C18H21N (P-1) / HSE06 / theoretical E_gap: 5.30 eV
ordered Ag2PdGa0.5Al0.5 (P-6m2, hexagonal) / r2SCAN / theoretical E_gap: 0.00 eV
alluaudite-type Na2MnFe2(PO4)3 / HSE06 / theoretical E_gap: 1.10 eV
LaZnSn2Si (I4mm, tetragonal), using the LaZnAl2Si cell parameters / PBEsol / theoretical E_gap: 0.00 eV
RbAlSe2 (R-3m) / HSE06 / theoretical E_gap: 2.67 eV
Ga3Al3P4N2 (P3m1) / HSE06 / theoretical E_gap: 0.63 eV
LiBa2AuSb2 (P-6m2, hexagonal) / HSE06 / theoretical E_gap: 0.12 eV
Mg3SnP2Se2 (Pmc2_1, orthorhombic) / r2SCAN+rVV10 / theoretical E_gap: 1.11 eV